When the rubidium niobium iodide Rb$_{2}$NbI$_{6}$ (Fm-3m) is calculated with r²SCAN, the volume is 42 Å³ per atom.

We ran r2SCAN+U on the calcium copper magnesium oxide CaCuMg$_{30}$O$_{32}$ (P4/mmm) and found that its energy above hull is 20 meV/atom and its density is 3.69 g/cm³.

We ran r2SCAN+rVV10 on the lanthanum indium telluride La$_{2}$InTe (Pmmm) and found that its volume is 34 Å³ per atom.

We ran r2SCAN+rVV10 on the sodium terbium yttrium telluride Na$_{3}$Tb$_{2}$YTe$_{6}$ (C2/m) and found that its mean electron effective mass is 0.45 electron masses.

When the beryllium cadmium telluride BeCd$_{2}$Te$_{3}$ (P3m1) is calculated with PET-OMat-S (machine-learned potential), the volume is 32 Å³ per atom.

When the lanthanum aluminum germanide La$_{3}$AlGe$_{2}$ (Pnma) is calculated with r²SCAN, the states at the Fermi level is 0.57 per eV per atom.

We ran r2SCAN+rVV10 on Ti$_{20.3}$Nb$_{7.9}$Lu$_{4.6}$O$_{67.2}$ glass (remark: a learned potential made the glass) and found that its electronic dielectric constant is 5.06 and its static dielectric constant is 25.2.

When SrCuSbTe3 (P21/m) is calculated with r2SCAN+rVV10, the formation energy is -0.7 eV per atom.

We ran G0W0 with spin-orbit coupling on Nowotny–Juza MgLiAs and found that its calculated band gap is 2.5 eV.

We ran r²SCAN on Ga$_{2}$CdSiO$_{6}$ (C2/c) and found that its electron mass (at 10° from the normal to the ab plane) is 0.34 m_e, its electron mass (along b) is 0.36 m_e and its electron mass (at 10° from a) is 0.39 m_e.

When the (111) surface plane of molybdenum carbide Mo$_{2}$C (Pbcn) (Mo termination above Mo, Mo and 2 C) is calculated with r²SCAN, the work function is 3.9 eV. In the lab, Mo2C (phase not stated) shows a work function of 4.74 eV.

We ran PET-OMat-S (machine-learned potential) on the cesium magnesium silver telluride CsMgAgTe$_{2}$ (I-4m2) (remark: without LO-TO splitting) and found that its highest zone-center phonon frequency is 240 cm⁻¹.